Al7P4Sb3 (R3m) by PET-OMAD-S (machine-learned potential) -> enthalpy of formation -0.31 eV atom⁻¹
ScNi3 (R-3m) by DFT-r2SCAN -> enthalpy of formation -0.40 eV atom⁻¹
Rb2 Sb4 Zn5 (No. 63) by r2SCAN+rVV10 -> enthalpy of formation -0.30 eV atom⁻¹
cubic perovskite CsCaCl₃ (No. 221) by vdW-DF2 -> enthalpy of formation -2.64 eV atom⁻¹
Al3 In1 N3 P1 (No. 6) by optB86b-vdW (remark: doubtful: it includes the strain energy of another functional's geometry) -> enthalpy of formation -0.85 eV atom⁻¹
C₇H₁₅NO₅ (No. 4) by r2SCAN+rVV10 -> enthalpy of formation -0.54 eV atom⁻¹
Cs3 Cu1 Li2 Te3 (No. 67) by HSE06+D3 -> enthalpy of formation -1.06 eV atom⁻¹
S1 Se1 Sn6 Te4 (No. 156) by DFT (LDA) -> enthalpy of formation -0.29 eV atom⁻¹
Bi4 La3 Ni3 (No. 220) by DFT-r2SCAN -> enthalpy of formation -0.70 eV atom⁻¹
Ge1 Rh2 Sr1 (No. 63) by DFT-r2SCAN -> enthalpy of formation -0.66 eV atom⁻¹
Hf1 O16 Ti7 (No. 71) by r2SCANh -> enthalpy of formation -3.40 eV atom⁻¹
Cu2 F8 Gd1 Na1 (No. 97) by r2SCAN+U -> enthalpy of formation -2.93 eV atom⁻¹